Simulation summary

When a film of hexagonal Mg (0001) on rhombohedral BaTiF6 (11-20) is calculated with r2SCAN+rVV10 (remark: this method failed a lab check: work of separation), the separation work is 0.502 J m-2.
We ran r²SCAN on LaF3 (space group Pm-3n) and found that its B0 is 139 GPa. Experimentally, LaF3 (phase not stated) has a bulk modulus of 160.5 GPa (high-pressure phase).
When C10H10CoF6O5 (space group P-1) is calculated with r2SCAN+rVV10, the magnetic moment per atom is 0.00 μB/atom.
When orthorhombic Pa2In2S5 (space group Cmce, no. 64) is calculated with r2SCAN+rVV10, the ρλ along the worst axis is 411 ×10⁻¹⁶ Ω m² and the charge-current spin polarization Pj is 100 %.
When cubic cobalt triphosphide (space group Im-3, no. 204) is calculated with r2SCAN + SOC (remark: The undoped crystal's own electrons and holes change the coefficient by 10 μV/K or more up to 10¹⁹ per cm³ at 300 K, up to 10¹⁹ at 600 K and up to 10²⁰ at 900 K, and the second set's often at heavier doping and lower temperature too. Those values hang on the overlap, and on giving electrons and holes the same relaxation time. r2SCAN can close a real gap. HSE06 gives these bands a gap of 0.17 eV), the intrinsic thermopower at 300 K with a scattering rate proportional to the density of states is 48 μV K⁻¹, the intrinsic thermopower at 600 K with a scattering rate proportional to the density of states is 44 μV K⁻¹ and the intrinsic thermopower at 900 K with a scattering rate proportional to the density of states is 42 μV K⁻¹.
We ran r²SCAN on Sc6Al2N (space group Fm-3m) (partner: GaN(10-10)) and found that its Wad on GaN(10−10) (r2SCAN) is 2.68 J m-2, its r2SCAN adhesion-to-cohesion ratio on the (10−10) surface of GaN is 1.04 and its γ_int with GaN(10−10) (r²SCAN) is 0.48 J m-2.
When Y2RhSn2 (space group C2/m) is calculated with r²SCAN, the unscreened Drude ħω_p is 2.82 eV, the minimum principal-axis bare plasma energy ħω_p,min is 2.23 eV, the energy of the lowest plasmon mode is 14.00 eV, the solar absorptance of an opaque sample is 50 %, the luminous transmittance of a 10 nm thick film is 30 % and the spectral width of the indefinite-permittivity range is 0.00 eV.
When hexagonal Bi5MnPr3 (space group P6_3/mcm, no. 193) is calculated with r2SCAN+rVV10, the ε″ (interband, 0.5 eV) is 63, the ε″ (interband, 0.75 eV) is 40, the ε″ (interband, 1 eV) is 20, the ε″ (interband, 1.25 eV) is 21, the ε″ (interband, 1.5 eV) is 23 and the ε″ (interband, 2 eV) is 21.
When a missing Te atom (VTe) in zinc blende ZnTe (in the growth that favours it most) is calculated with r2SCAN+rVV10 with HSE06 band edges, the defect formation energy with EF halfway between the VBM and CBM is 2.45 eV.
When monoclinic C10H18N2O3 (space group P2_1, no. 4) is calculated with r2SCAN+rVV10, the convex hull distance ΔE_hull is 174 meV per atom, the atomisation energy per atom is 4.43 eV/atom and the density ρ is 1.33 g cm⁻³.
When orthorhombic RhVGe (space group Pnma, no. 62) is calculated with r²SCAN, the elastic constant C44 is 85.7 GPa, the elastic constant C55 is 69.8 GPa and the elastic constant C66 is 98.2 GPa.
When cubic CoNi3Se4 (space group P-43m, no. 215) is calculated with r²SCAN, the elastic constant C11 is 88.1 GPa, the elastic constant C12 is 34.3 GPa and the elastic constant C44 is 21.3 GPa.
When B20 AlPt (space group P2_13, no. 198) (+1.6% biaxial strain in the (111) plane, other dimensions held) is calculated with EAM (force field), the lowest zone-centre optic mode frequency (negative when imaginary) is 40.18 cm^-1.
We ran r²SCAN on monoclinic Au5Ir2La4 (space group P2/m, no. 10) and found that its optical reflectivity R at 450 nm is 48 %, its optical reflectivity R at 550 nm is 48 %, its optical reflectivity R at 633 nm is 51 % and its optical reflectivity R at 650 nm is 52 %.
When monoclinic Ba2GeSe2S2 (space group P2_1/m, no. 11) is calculated with r2SCAN+rVV10 and r2SCAN, the electron Fröhlich coupling constant is 2.21, the electron polaron binding energy is 47 meV, the polaron-renormalized electron effective mass is 0.85 m0, the Fröhlich coupling constant α for holes is 2.76, the polaronic binding energy of a hole is 60 meV and the m* (hole polaron) is 1.8 m0.
When tetragonal PbTiBa2O6 (space group P4/mmm, no. 123) is calculated with GGA-PBEsol, the V/N is 14.1 Å³/atom.